Computed values

Formula  Space group  Case  Method  Half the trace of the surface stress tensor (tensile positive) [N/m]
(100) CaZn₂In surface  Pmma  top layer a half-occupied layer of Zn, then CaZnIn  r2SCAN  1.4